Calculated properties

When the Cr-Pt-Cu compound CrPt$_6$Cu (No. 225) is calculated with DFT (r2SCAN), the DOS(E$_F$) (with SOC) is 1.06 per eV per atom and the atomization energy per atom with SOC is 4.99 eV atom⁻¹. When the Ta-Fe-Pt compound TaFe$_2$Pt$_8$ (No. 12) is calculated with DFT (r2SCAN), the DOS(E$_F$) (with SOC) is 0.65 per eV per atom and the atomization energy per atom with SOC is 5.68 eV atom⁻¹. When Ni2Pt4Cu5 (P2/m) is calculated with DFT (r2SCAN), the DOS(E$_F$) (with SOC) is 0.68 per eV per atom and the atomization energy per atom with SOC is 4.53 eV atom⁻¹. We ran r2SCAN+rVV10 on Y8NTe4Se3 (R-3m) and found that its DOS(E$_F$) (with SOC) is 0.38 per eV per atom. When the W-Mo-Ru compound WMo$_2$Ru$_5$ (No. 42) is calculated with DFT (r2SCAN), the DOS(E$_F$) (with SOC) is 0.71 per eV per atom. When the Mg-Pd-Au compound MgPd$_4$Au$_4$ (No. 139) is calculated with DFT (r2SCAN), the DOS(E$_F$) (with SOC) is 0.33 per eV per atom. We ran DFT (r2SCAN) on the Eu-Tl-Sn compound EuTl$_2$Sn (No. 63) and found that its DOS(E$_F$) (with SOC) is 0.56 per eV per atom.